Calculated properties

1. CaLa(O2)2F (space group Cm): DFT-HSE06 computed minimum vertical gap between the valence and conduction bands 5.12 eV
2. Ba$_{2}$N$_{2}$Te (space group No. 15): DFT-HSE06 computed minimum vertical gap between the valence and conduction bands 1.40 eV, computed E$_{g}$^SOC 1.32 eV